DFT results

Compound; Space group; Functional; Remark; Result
cubic elpasolite Cs2KMnF6; -; MS2; -; unit cell volume (40 atoms) 742.8 Å³
ordered PtS1.4Se0.6; P3m1, #156; rev-vdW-DF2; -; unit-cell volume (15 atoms) 284.1 Å³
Ca5Si3F; I4/mcm, #140; r²SCAN; -; unit cell volume (36 atoms) 853.2 Å³
Ba2Cu3Ag; Cm, #8; PBEsol; -; "unit cell volume (12 atoms) 297.1 Å³; volume per atom 24.76 Å³"
Na3TiF6; P2_1/c, #14; r2SCAN+U; -; "unit cell volume 252.2 Å³; number of formula units Z 2"
RuTeSe; P2/m, #10; PBEsol; -; "volume of the conventional unit cell 121.9 Å³; number of formula units Z 2"
HfScZn2; Fm-3m, #225; HSE06; -; "cell volume (Z = 4) 294.0 Å³; volume per atom 18.38 Å³"
Ni2PCl; P3m1, #156; PET-OMat-S (machine-learned potential); -; volume of the conventional unit cell (Z = 1) 63.51 Å³
CaWMo2S4; P-1, #2; r2SCAN+rVV10; -; "volume of the unit cell (Z = 2) 303.7 Å³; volume per atom 18.98 Å³"
Mo2TcGe3Si3; P2_12_12_1, #19; r²SCAN; -; "unit cell volume 529.6 Å³; number of formula units Z 4"
Ba4O3I2; Ibam, #72; r²SCAN; -; "conventional cell volume 1142 Å³; number of atoms in the cell 36; volume per atom 31.71 Å³"
AgSnSb; P3m1, #156; LDA; -; volume of the unit cell (Z = 1) 71.93 Å³
BaAg2GeS4; I-42m, #121; PET-OMat-S+D3(BJ) (machine-learned potential); -; "unit cell volume (Z = 2) 369.9 Å³; volume per atom 23.12 Å³"
fluorite-type PtGa2; -; PBEsol; -; "volume of the conventional unit cell 207.7 Å³; number of atoms in the cell 12"
YCoP2; I-4m2, #119; optB88-vdW; -; "volume of the unit cell 133.4 Å³; number of atoms in the cell 8"
Cu2MgSiTe4; I-42m, #121; r2SCAN+rVV10; -; "volume of the unit cell 438.7 Å³; number of atoms in the cell 16"
Na2LiCuMg2Te4; C2/m, #12; r2SCAN+rVV10; -; unit cell volume (40 atoms) 1063 Å³
Ge7Si; P3m1, #156; SevenNet-0 (machine-learned potential); -; "conventional cell volume 185.7 Å³; number of formula units Z 1; volume per atom 23.22 Å³"
hcp ruthenium metal; -; LDA; -; "volume of the conventional unit cell 26.06 Å³; number of atoms in the cell 2"
SnSi3C2Ge2; Fmm2; GFN1-xTB (tight binding); doubtful: it relaxed to a cell whose proportions differ from the given one's by over 8%; "unit cell volume 529.5 Å³; number of atoms in the cell 32"
RbTlO2; R-3m; r2SCAN+rVV10; -; "volume of the unit cell (hexagonal axes) 198.6 Å³; number of formula units Z 3"
Pd5Se4; P21/c; r²SCAN; -; "unit cell volume 338.6 Å³; number of atoms in the cell 18; volume per atom 18.81 Å³"
MgYSn2; I4/mmm, #139; r²SCAN; -; "volume of the conventional unit cell (8 atoms) 196.4 Å³; volume per atom 24.54 Å³"
brookite TiO2; Pbca; GFN1-xTB (tight binding); -; unit-cell volume (Z = 8) 230.4 Å³
AgAlSSe; I2_12_12_1, #24; SG4; -; "volume of the conventional unit cell 354.5 Å³; number of formula units Z 4"
NaCl-type caesium bromide; -; PBEsol; -; "conventional cell volume 373.3 Å³; number of atoms in the cell 8"
ScFe4As2; P4_2/mnm, #136; r²SCAN; -; "volume of the conventional unit cell (Z = 2) 202.7 Å³; volume per atom 14.48 Å³"
rock-salt ScC; Fm-3m; r²SCAN; -; "unit-cell volume 102.4 Å³; number of atoms in the cell 8"
ordered GaSe0.5S0.5; R3m, #160; r2SCAN+D3(BJ); -; volume of the conventional unit cell (hexagonal axes, 12 atoms) 275.2 Å³
Zn2LaAuTe4; P2/m; r²SCAN; -; "cell volume 223.3 Å³; number of formula units Z 1"
Ta2P3; P-6m2, #187; MACE-MPA-0 (machine-learned potential); -; "unit cell volume 82.51 Å³; number of formula units Z 1"
BaCaCuF6; Imma; r2SCAN+U; -; unit-cell volume (Z = 4) 527.4 Å³